First-principles data

Al2PSb [P3m1]
functional: PET-OMAD-S (machine-learned potential)
lowest zone-center optical phonon frequency (negative if imaginary): 66.24 cm-1
linear CTE α$_{avg}$ (300 K): 4.043 ppm/K
CTE perpendicular to c at 300 K: 9.123 ppm/K
CTE ∥ c at 300 K: -6.118 ppm/K
mean Gruneisen parameter ⟨γ⟩ (300 K): 0.509
isobaric heat capacity at 300 K: 88.00 J/(mol K)

defect chalcopyrite HgAl$_2$Se$_4$
functional: PET-OMAD-S (machine-learned potential)
lowest zone-center optical phonon frequency (negative if imaginary): 47.97 cm-1
linear CTE α$_{avg}$ (300 K): 8.864 ppm/K
mean Gruneisen parameter ⟨γ⟩ (300 K): 0.622
isobaric heat capacity at 300 K: 161.91 J/(mol K)
entropy S at T = 298.15 K: 258.16 J/(mol K)

calcite-type InBO3 [R-3c]
functional: GGA-PBEsol
lowest zone-center optical phonon frequency (negative if imaginary): 149.5 cm-1
linear CTE α$_{avg}$ (300 K): 4.777 ppm/K
mean Gruneisen parameter ⟨γ⟩ (300 K): 0.889
isobaric heat capacity at 300 K: 81.05 J/(mol K)
entropy S at T = 298.15 K: 78.70 J/(mol K)

insizwaite (PtBi$_2$)
functional: PET-OMAD-S (machine-learned potential)
lowest zone-center optical phonon frequency (negative if imaginary): 39.15 cm-1
linear CTE α$_{avg}$ (300 K): 10.38 ppm/K
mean Gruneisen parameter ⟨γ⟩ (300 K): 1.703
isobaric heat capacity at 300 K: 74.55 J/(mol K)
entropy S at T = 298.15 K: 141.24 J/(mol K)
expt.: PtBi2 (α): linear thermal expansion coefficient = 11 10⁻⁶/K (293 K)

C15 LaPt2 [Fd-3m]
functional: GGA-PBEsol
lowest zone-center optical phonon frequency (negative if imaginary): 59.02 cm-1
linear CTE α$_{avg}$ (300 K): 10.29 ppm/K
mean Gruneisen parameter ⟨γ⟩ (300 K): 2.418
isobaric heat capacity at 300 K: 75.54 J/(mol K)
entropy S at T = 298.15 K: 131.97 J/(mol K)

Heusler LiNi$_2$Sn
functional: GGA-PBEsol
lowest zone-center optical phonon frequency (negative if imaginary): 154.5 cm-1
linear CTE α$_{avg}$ (300 K): 13.43 ppm/K
mean Gruneisen parameter ⟨γ⟩ (300 K): 1.727
isobaric heat capacity at 300 K: 93.16 J/(mol K)
entropy S at T = 298.15 K: 121.16 J/(mol K)

hexagonal close-packed Ru, pressurized to 6 GPa
functional: GGA-PBEsol
lowest zone-center optical phonon frequency (negative if imaginary): 201.1 cm-1
linear CTE α$_{avg}$ (300 K): 5.290 ppm/K
CTE perpendicular to c at 300 K: 4.750 ppm/K
CTE ∥ c at 300 K: 6.370 ppm/K
mean Gruneisen parameter ⟨γ⟩ (300 K): 2.032
isobaric heat capacity at 300 K: 23.59 J/(mol K)
expt.: Ru (P63/mmc) at ambient pressure: linear thermal expansion coefficient = 6.4 10⁻⁶/K (298 K); Ru (hcp, P63/mmc) at ambient pressure: linear thermal expansion coefficient = 6.7 10⁻⁶/K (in the basal plane, 300 K); Ru (hexagonal, P63/mmc) at ambient pressure: linear thermal expansion coefficient = 8.6 10⁻⁶/K (along c, 298 K), heat capacity = 24.1 J/(mol K) (298 K)

CaCu$_2$Si$_2$ [I4/mmm, no. 139]
functional: GGA-PBEsol
lowest zone-center optical phonon frequency (negative if imaginary): 106.7 cm-1
linear CTE α$_{avg}$ (300 K): 12.83 ppm/K
mean Gruneisen parameter ⟨γ⟩ (300 K): 1.634
isobaric heat capacity at 300 K: 116.00 J/(mol K)
entropy S at T = 298.15 K: 142.00 J/(mol K)

CaCl$_2$ [Fm$\bar{3}$m, no. 225]
functional: DFT-LDA
lowest zone-center optical phonon frequency (negative if imaginary): 176.2 cm-1
linear CTE α$_{avg}$ (300 K): 21.88 ppm/K
mean Gruneisen parameter ⟨γ⟩ (300 K): 1.946
isobaric heat capacity at 300 K: 73.56 J/(mol K)
entropy S at T = 298.15 K: 100.95 J/(mol K)
expt.: CaCl2 (Pnnm): linear thermal expansion coefficient = 22.3 10⁻⁶/K (300 to 463 K), heat capacity = 74.4 J/(mol K); CaCl2 (hydrophilite, Pnnm): standard entropy = 104.6 J/(mol K) (298.15 K)

Cd2SeTe [P-4m2]
functional: GGA-PBEsol
lowest zone-center optical phonon frequency (negative if imaginary): 37.47 cm-1
linear CTE α$_{avg}$ (300 K): 4.562 ppm/K
mean Gruneisen parameter ⟨γ⟩ (300 K): 0.492
isobaric heat capacity at 300 K: 97.08 J/(mol K)
entropy S at T = 298.15 K: 182.12 J/(mol K)

NbIr$_3$ [Pm$\bar{3}$m, no. 221]
functional: GGA-PBEsol
lowest zone-center optical phonon frequency (negative if imaginary): 141.0 cm-1
linear CTE α$_{avg}$ (300 K): 5.963 ppm/K
mean Gruneisen parameter ⟨γ⟩ (300 K): 2.278
isobaric heat capacity at 300 K: 97.08 J/(mol K)
entropy S at T = 298.15 K: 132.08 J/(mol K)

SrPb [Cmcm, no. 63]
functional: GGA-PBEsol
lowest zone-center optical phonon frequency (negative if imaginary): 36.70 cm-1
linear CTE α$_{avg}$ (300 K): 18.04 ppm/K
mean Gruneisen parameter ⟨γ⟩ (300 K): 1.453
isobaric heat capacity at 300 K: 51.04 J/(mol K)
entropy S at T = 298.15 K: 103.12 J/(mol K)